Simulation summary

| compound | symmetry | method | result |
|---|---|---|---|
| AlGa2PAs2 | P1 | PET-MAD-S 1.6 (machine-learned potential) | conventional cell volume (Z = 3) 395.9 Å³; volume per atom 21.99 Å³ |
| SnPtSe4 | P2/m | DFT (PBEsol) | unit cell volume 142.5 Å³; number of atoms in the cell 6; volume per atom 23.75 Å³ |